DFT results

MgGaInO4 [Imma] by PBEsol => conventional cell volume 325.9 Å³, number of formula units Z 4
ordered InSb₀.₅P₀.₅ [P4̄m2] by LDA => conventional cell volume 115.4 Å³, number of atoms in the cell 4
In₂Te₆Zr₃ [C2/m] by r2SCAN+rVV10 => conventional cell volume 676.1 Å³, number of formula units Z 2
Mn₅S₈ [C2/m] by PBE => conventional cell volume 452.2 Å³, number of formula units Z 2
Nb₄P₇Ta₃ [C2/m] by MACE-MPA-0 (machine-learned potential) => conventional cell volume (28 atoms) 439.7 Å³
Al (aluminium) [Fm3̄m] by MACE-MPA-0 (machine-learned potential) => conventional cell volume (4 atoms) 65.88 Å³, volume per atom 16.47 Å³
Gd6Pd7Cd [R-3] by PBE+U => conventional cell volume (hexagonal axes, 42 atoms) 929.0 Å³, volume per atom 22.12 Å³
La₄PPdS₂ [P2/m] by PBEsol => conventional cell volume (Z = 1) 205.5 Å³, volume per atom 25.68 Å³
Rh5Si2Ge [Pbam] by PBEsol => conventional cell volume (Z = 2) 213.9 Å³, volume per atom 13.37 Å³
Na₂O₂Ra₂S₄U [P1̄] by r2SCAN => conventional cell volume (Z = 1) 269.1 Å³
ordered TiS₀.₅SeTe₀.₅ [P3m1] by SCAN+rVV10 => conventional cell volume 138.1 Å³, number of atoms in the cell 6
Cu₂CdSnSe₄ (copper cadmium tin selenide) [I4̄2m] by LDA => conventional cell volume 371.4 Å³, number of atoms in the cell 16
wurtzite gallium(III) nitride by PBE => conventional cell volume 47.00 Å³, number of formula units Z 2
Co₂Si₂Ta [I4/mmm] by PBEsol => conventional cell volume (10 atoms) 123.9 Å³
hcp zirconium by revTPSS => conventional cell volume 45.73 Å³, number of atoms in the cell 2
Zr4HfO10 [R-3m] by PET-OMAD-S (machine-learned potential) => conventional cell volume (hexagonal axes) 484.2 Å³, number of formula units Z 3, volume per atom 10.76 Å³
cubic perovskite caesium cadmium fluoride by PBEsol+D3(BJ) => conventional cell volume (Z = 1) 87.46 Å³, volume per atom 17.49 Å³
tetragonal BaO2 [I4/mmm] by r2SCAN => conventional cell volume (6 atoms) 99.50 Å³
ReTaTe₂ [P6̄] by r2SCAN+rVV10 => conventional cell volume 327.5 Å³, number of atoms in the cell 12, volume per atom 27.29 Å³
Ca₃Ru₂ [P4₁32] by PBEsol => conventional cell volume 425.9 Å³, number of formula units Z 4, volume per atom 21.30 Å³
Li₂N₄Zr₃ [P3m1] by PBEsol => conventional cell volume 194.6 Å³, number of atoms in the cell 18
As₂NaPrRb₂ [P4̄m2] by r2SCAN => conventional cell volume 205.3 Å³, number of atoms in the cell 6
HfSi₂V₂Zr [I4mm] by PET-MAD-S 1.6 (machine-learned potential) => conventional cell volume 193.1 Å³, number of formula units Z 2
F₁₀Fe₃Ni₂ [C2/m] by r2SCAN+U => conventional cell volume (Z = 2) 347.7 Å³
Ni₂O₆Y [P3̄1m] by r2SCAN => conventional cell volume (9 atoms) 97.56 Å³
BSi [R3m] by HISS => conventional cell volume (hexagonal axes, 12 atoms) 119.4 Å³, volume per atom 9.954 Å³
ordered Mg₀.₅Hg₀.₅Se [Cm] by PBEsol+D3 => conventional cell volume (16 atoms) 427.7 Å³
Ge2SnSiO8 [P-1] by rigid-ion Morse (force field) => conventional cell volume 116.7 Å³, number of formula units Z 1, volume per atom 9.726 Å³
Ca(OH)Cl·5H2O [C2] by r2SCAN+D3 => conventional cell volume (38 atoms) 304.0 Å³
TaWC [P3m1] by PBEsol => conventional cell volume 38.77 Å³, number of formula units Z 1
Al₃PdTaTi [Amm2] by HSEsol => conventional cell volume (Z = 2) 183.9 Å³
Ag₄Cd₃Sc [Im3̄m] by PBE => conventional cell volume 315.0 Å³, number of formula units Z 2, volume per atom 19.69 Å³